First-principles data

Formula, Space group, Theory, Average volume per atom [Å³/atom]
fergusonite LuNbO4, C2/c, DFT (r2SCAN), 11.9